Computed values

r2SCAN gives Mn2MgI6 in P-31m a magnetization μ_0M (r2SCAN) of 0.00 T.